First-principles data

1. BeCd3TeS3 in R3m, on the lattice of BeHg3TeS3: HSE12 theoretical bandgap energy 2.3 eV